r2SCAN+D4 predicts that triclinic K2Mo2O7 (dipotassium dimolybdate) (P-1) has a unit cell volume (Z = 2) of 345.4 Å³.

GGA-PBEsol gives monoclinic Co4P4TeSe3 (Pc) a unit cell volume of 355.1 Å³, a number of formula units Z of 2 and a volume per atom of 14.80 Å³.

SevenNet-l3i5 (machine-learned potential) gives rhombohedral Pb5Sb (R32) a unit cell volume (hexagonal axes) of 563.5 Å³, a number of atoms in the cell of 18 and a volume per atom of 31.31 Å³.

MS2 predicts that cubic LiZrIrGe (F-43m) has a unit cell volume of 240.6 Å³, a number of atoms in the cell of 16 and a volume per atom of 15.04 Å³.

MACE-MPA-0 (machine-learned potential) gives orthorhombic Cs8AgAuBr6 (Immm) a unit cell volume of 1611 Å³, a number of formula units Z of 2 and a volume per atom of 50.33 Å³.

r²SCAN predicts that trigonal NaLa2Th2B (P-3m1) has a unit cell volume of 190.5 Å³ and a number of atoms in the cell of 6.

GGA-PBE predicts that tetragonal CeCuAs2 (P4/nmm) has a unit cell volume (Z = 2) of 158.0 Å³ and a volume per atom of 19.75 Å³.

r²SCAN predicts that tetragonal Ti2SiGeO8 (I-4m2) has a unit cell volume of 242.8 Å³ and a number of atoms in the cell of 24.

GGA-PBEsol gives C15 ScAl2 (Fd-3m) a unit cell volume (Z = 8) of 426.4 Å³.

r2SCAN+U gives rhombohedral YNi3Ga9 (R32) a unit cell volume (hexagonal axes, 78 atoms) of 1226 Å³.

r2SCAN+rVV10 predicts that CuGaSnS4 (Imma) has a unit cell volume (Z = 4) of 534.0 Å³.

vdW-DF-cx gives tetragonal Nd10OSe14 (I41/acd) a unit cell volume of 4980 Å³ and a number of formula units Z of 8.

PET-OMat-S (machine-learned potential) gives tetragonal Cs2AuMnBr6 (I4/mmm) a unit cell volume (20 atoms) of 732.8 Å³.

r²SCAN gives cubic Ni6In2C (Fm-3m) a unit cell volume (36 atoms) of 425.1 Å³ and a volume per atom of 11.81 Å³.

vdW-DF3-opt2 predicts that rhombohedral MgAl2SbAsSe4 (R3m) has a unit cell volume (hexagonal axes) of 688.8 Å³ and a number of atoms in the cell of 27.

MACE-MPA-0 (machine-learned potential) gives monoclinic Sn3GeO4 (P2/c) a unit cell volume of 285.2 Å³ and a number of formula units Z of 2.

r²SCAN predicts that tetragonal CaLaPd5P2 (P4/mmm) has a unit cell volume of 156.0 Å³ and a number of formula units Z of 1.

r²SCAN gives HfCuSi (Pnma) a unit cell volume of 179.8 Å³ and a number of atoms in the cell of 12.

r²SCAN predicts that cubic Sm3GaC (Pm-3m) has a unit cell volume of 123.7 Å³ and a number of formula units Z of 1.

PET-OMat-S (machine-learned potential) gives orthorhombic Zn3GeS2Se2 (Cmmm) a unit cell volume of 301.3 Å³ and a number of atoms in the cell of 16.

r2SCAN+U gives monoclinic Fe3OF5 (P21) a unit cell volume (18 atoms) of 212.8 Å³ and a volume per atom of 11.82 Å³.

GGA-PBEsol predicts that monoclinic ZrS2 (zirconium disulphide) (P21/c) has a unit cell volume of 238.5 Å³ and a number of atoms in the cell of 12.

r2SCAN+rVV10 predicts that monoclinic Cu2HgSiTe3S (Cm) has a unit cell volume (Z = 2) of 404.3 Å³ and a volume per atom of 25.27 Å³.

MACE-MPA-0 (machine-learned potential) gives orthorhombic Sr3P4 (Fdd2) a unit cell volume (56 atoms) of 1463 Å³ and a volume per atom of 26.12 Å³.